Calculated properties

When the Mn-Fe-Co compound Mn₃Fe₅Co [Imm2, no. 44] is calculated with PBEsol (remark: another spin order may be lower), the total spin moment is 15.77 μB/formula unit. When V₃ReS₆Se₂ [Imm2, no. 44] is calculated with r²SCAN+D3(BJ) (remark: another spin order may be lower), the total spin moment is 1.97 μB/formula unit. When Ti4In3 [I4/mmm] is calculated with r2SCAN, the magnetic moment is 0.00 μB per formula unit. When the potassium sodium oxide K₃NaO [Cmcm, no. 63] is calculated with r2SCAN, the total magnetic moment is 0.00 μB/formula unit.